{"compound": "ScO", "space_group": "R-3m", "method": "r²SCAN", "shear modulus μ [GPa]": 63.9, "E-modulus [GPa]": 166, "negative ratio of transverse to axial strain": 0.30, "ρ [g/cm^3]": 3.56, "bulk modulus −V(∂P/∂V) [GPa]": 135, "elastic anisotropy index Aᵁ": 0.36}
{"compound": "ScPdNiGa", "space_group": "F-43m", "system": "on the lattice of TiPdNiGa", "method": "r²SCAN", "electronic DOS in a window of about ±0.2 eV centered on the Fermi energy [states/eV per atom]": 0.499, "Fermi-surface average of v_F [10⁵ m/s]": 5.688, "max. atomic spin moment m_s [μB]": 0.000}
{"compound": "Mn4Al3", "space_group": "C2/m", "method": "r²SCAN", "stiffness coefficient c11 [GPa]": 186, "stiffness coefficient c12 [GPa]": 53.1, "stiffness coefficient c13 [GPa]": 19.8, "stiffness coefficient c22 [GPa]": 88.0, "stiffness coefficient c23 [GPa]": 59.8, "stiffness coefficient c33 [GPa]": 151}
{"compound": "GeVI4", "space_group": "C2/m", "method": "r²SCAN+U+rVV10 shifted to the HSE06 gap", "static refractive index n(0)": 2.49, "high-frequency relative permittivity": 6.18, "refractive index at 589 nm": 2.69, "Δn (long-wavelength limit)": 0.126, "birefringence Δn at 589 nm": 0.181, "lowest photon energy with direct absorption coefficient α_dir ≥ 1 μm⁻¹ [eV]": 2.86}
{"compound": "RuOF", "space_group": "P2_1/c", "method": "r²SCAN", "mean Bader effective charge Q_B of Ru [e]": 1.58, "mean Bader effective charge Q_B of O [e]": -0.90, "mean Bader effective charge Q_B of F [e]": -0.69}
{"compound": "DyRbSe2", "space_group": "R-3m", "method": "PBEsol+U+SOC", "magnetic moment per atom [Bohr magnetons per atom]": 1.22}
{"compound": "LaYZn2Ge2", "space_group": "P6_3/mmc", "method": "r²SCAN", "magnitude of e²qQ/h at the Zn site [MHz]": 8.46, "frequency of the uppermost Zn NQR line [MHz]": 2.54, "electric field gradient V_zz at Ge [×10²¹ V/m²]": -2.73, "germanium electric field gradient (EFG) asymmetry parameter": 0.00, "magnitude of e²qQ/h at the Ge site [MHz]": 12.9, "frequency of the uppermost Ge NQR line [MHz]": 2.15}
{"compound": "GdSiI", "space_group": "P-3m1", "method": "r²SCAN+rVV10", "magnetic moment per atom [Bohr magnetons per atom]": 0.00}
{"compound": "BiGaRh2S6", "space_group": "P21/m", "system": "holes", "method": "r²SCAN + spin-orbit coupling", "remark": "The undoped crystal's own electrons and holes change the coefficient by 10 μV/K or more up to 10¹⁸ per cm³ at 600 K and up to 10¹⁹ at 900 K, and the second set's often at heavier doping and lower temperature too. Those values hang on the gap, and on giving electrons and holes the same relaxation time. r2SCAN usually makes a gap too narrow. HSE06 gives these bands a gap of 1.55 eV", "Seebeck coefficient (1e+18 cm⁻³ doping, 300 K) [uV/K]": 548, "Seebeck coefficient (1e+19 cm⁻³ doping, 300 K) [uV/K]": 350, "Seebeck coefficient (1e+20 cm⁻³ doping, 300 K) [uV/K]": 161, "Seebeck coefficient (1e+21 cm⁻³ doping, 300 K) [uV/K]": 35}
{"compound": "GdSI", "space_group": "Pmmn", "method": "r²SCAN+rVV10", "avg. spin mag. moment per Gd (own + induced) [μB]": 7}
{"compound": "Sc3PtAl3Ge2", "space_group": "P-62m", "method": "r²SCAN", "heat of formation [eV per atom]": -0.95}
{"compound": "UO2At", "space_group": "Cmcm", "method": "HSE", "calculated VBM–CBM gap [eV]": 1.20}
{"compound": "Zr2PdZn", "space_group": "P4/mmm", "method": "r²SCAN", "unscreened Drude plasma frequency ħω_p [eV]": 4.20, "minimum unscreened ħω_p over polarizations [eV]": 4.14, "lowest plasmon energy [eV]": 13.50, "plasmonic FOM (−Re ε/Im ε) at 633 nm": 0.32, "α_s (opaque sample) [%]": 38, "visible light transmittance of a 10 nm film [%]": 34}
{"compound": "rhombohedral TiNb3O6(11-20) on a monoclinic bismuth dioxide (001) substrate", "method": "r²SCAN+rVV10 with HSE06 band edges", "valence band lineup (film measured from the substrate) [eV]": 1.57, "conduction band lineup (film measured from the substrate) [eV]": 0.61}
{"compound": "platinum impurity on the Ti site at the C49 TiSi2(021)/Si(110) interface", "system": "1.19·10¹⁴ at./cm²", "method": "r²SCAN", "remark": "another sort of site lies lower; a nearly equal site gives another shift; an idealized interface; this method failed its lab check", "n-type SBH modulation by the interfacial dopant, relative to the undoped contact [eV]": -0.04}
{"compound": "Ni8As2P", "space_group": "C2/m", "method": "r²SCAN", "electric field gradient V_zz at As [×10²¹ V/m²]": 2.09, "arsenic electric field gradient (EFG) asymmetry parameter": 0.86, "magnitude of e²qQ/h at the As site [MHz]": 15.7, "frequency of the uppermost As NQR line [MHz]": 8.76, "electric field gradient V_zz at P [×10²¹ V/m²]": 2.62, "phosphorus electric field gradient (EFG) asymmetry parameter": 0.77}
{"compound": "Sn2GeN4", "space_group": "Fd-3m", "method": "r²SCAN", "V/N [Å³/atom]": 12.0}
{"compound": "amorphous Sb35Se65", "method": "r²SCAN+rVV10", "mass density [g/cm^3]": 5.13}
{"compound": "AgZnGaS3", "space_group": "Cm", "method": "r²SCAN", "refractive index for polarisation parallel to the b-axis": 2.425, "refractive index for light polarized at θ = 55° from z and φ = 0° from x": 2.464, "refractive index for light polarized at θ = 35° from z and φ = 180° from x": 2.482}
{"compound": "SrZnSiS4", "space_group": "P3_1", "method": "r²SCAN+rVV10", "shear modulus μ [GPa]": 27, "E-modulus [GPa]": 67}
{"compound": "C34H22N2S6", "space_group": "P-1", "method": "r²SCAN+rVV10", "electron effective mass [mₑ]": 1.80}
{"compound": "CsKZrF6", "space_group": "P312", "method": "PET-MAD-S 1.6 (machine-learned potential)", "remark": "without LO-TO splitting", "maximum zone-center phonon frequency (no LO-TO splitting) [1/cm]": 564}
{"compound": "CrMoO4", "space_group": "Cmmm", "method": "r²SCAN+U", "electric field gradient V_zz at Cr [×10²¹ V/m²]": -2.39, "chromium electric field gradient (EFG) asymmetry parameter": 0.85, "magnitude of e²qQ/h at the Cr site [MHz]": 8.66, "frequency of the uppermost Cr NQR line [MHz]": 4.82, "electric field gradient V_zz at Mo [×10²¹ V/m²]": -3.26, "molybdenum electric field gradient (EFG) asymmetry parameter": 0.54}
{"compound": "rhombohedral molybdenum diboride (10-14) deposited on tetragonal AlGaAs2(100) [zincblende (110)]", "method": "r²SCAN+rVV10", "minimum interfacial distance [Å]": 2.11, "interface dipole potential [eV]": 0.33}
{"compound": "Rb2Bi2Ga2O7", "space_group": "P-3m1", "method": "r²SCAN", "mean Bader atomic volume of rubidium [Å3]": 26.0, "mean Bader atomic volume of bismuth [Å3]": 29.4, "mean Bader atomic volume of gallium [Å3]": 9.3, "mean Bader atomic volume of oxygen [Å3]": 17.8}
{"compound": "Zr2Pt2Ge", "space_group": "P4/mbm", "method": "r²SCAN", "interband ε_2 averaged over 800–2500 nm": 38}
{"compound": "Bi3Al5S12", "space_group": "Ia-3d", "system": "absolute temperature 300 K", "method": "r²SCAN", "median MFP of heat-carrying phonons [nm]": 2.2, "v_median of heat-carrying phonons [km/s]": 1.5, "median τ of heat-carrying phonons [ps]": 2.0}
{"compound": "CrTe2", "space_group": "P63/mmc", "method": "r²SCAN+rVV10", "minimum Cr–Te interatomic distance [Å]": 2.71}
{"compound": "Cu2FeSnS4 (001)", "space_group": "P-42m", "system": "outermost layer half a layer of Cu, subsurface 2 S", "method": "r²SCAN", "magnetization integrated within the sphere around each topmost Fe atom [μB]": 3.26}
{"compound": "Ca2PtRhO6", "space_group": "C2/m", "system": "absolute temperature 600 K", "method": "r²SCAN", "50% thermal conductivity accumulation frequency at 100 nm grain size [1/cm]": 124, "90% thermal conductivity accumulation frequency at 100 nm grain size [1/cm]": 328}
{"compound": "Sr2PaNpO8", "space_group": "P2/m", "method": "r²SCAN shifted to the HSE06 gap", "static refractive index n(0)": 2.24, "high-frequency relative permittivity": 5.02, "refractive index at 589 nm": 2.39, "Δn (long-wavelength limit)": 0.311, "birefringence Δn at 589 nm": 0.389, "lowest photon energy with direct absorption coefficient α_dir ≥ 1 μm⁻¹ [eV]": 2.60}
{"compound": "AlNbO4", "space_group": "I4_1md", "system": "absolute temperature 300 K", "method": "r²SCAN", "volumetric heat capacity at constant volume [MJ/(m³ K)]": 2.87, "cubic force at classical thermal amplitudes (% of harmonic)": 13}